r2SCAN gives Ta2Mn3Si (space group P63/mmc) an interband ε2 averaged over 800–2500 nm of 52.
r2SCAN gives Zr3Cu3Al2 (space group P63/mcm) an interband ε2 averaged over 800–2500 nm of 36.